DFT results

Within r²SCAN+rVV10, NbAg2F8 (space group C2/m, No. 12) is found to have an elastic constant (C44) of 5.1 GPa, an elastic constant (C55) of 15.4 GPa, an elastic constant (C66) of 0.7 GPa, an elastic constant (C15) of -10.7 GPa, an elastic constant (C25) of -0.6 GPa and an elastic constant (C35) of -21.8 GPa.
Within DFT-r2SCAN, Ag5Ti (space group P4/mmm, No. 123) (remark: doubtful: a missing or small moment may come from starting with too little spin, or none) is found to have a resistivity at 300 K of 22.8 μΩ cm.